- monolayer tin disulfide stacked on monolayer cadmium iodide: r2SCAN+rVV10 interlayer binding energy 10.52 meV/Å², d$_{interlayer}$ 3.616 angstrom, dipole-induced potential step at the interface 0.051 eV
- monolayer tungsten sulfoselenide stacked on monolayer MoTeS: r2SCAN+rVV10 interlayer binding energy 17.68 meV/Å², d$_{interlayer}$ 3.381 angstrom, dipole-induced potential step at the interface -0.051 eV
- monolayer WSi$_2$N$_4$ stacked on monolayer antimonene: r2SCAN+rVV10 interlayer binding energy 14.37 meV/Å², d$_{interlayer}$ 3.671 angstrom, dipole-induced potential step at the interface -0.171 eV
- Mo0.5W0.5Te2 on PtSeTe: r2SCAN+rVV10 interlayer binding energy 15.70 meV/Å², d$_{interlayer}$ 3.866 angstrom, dipole-induced potential step at the interface -0.075 eV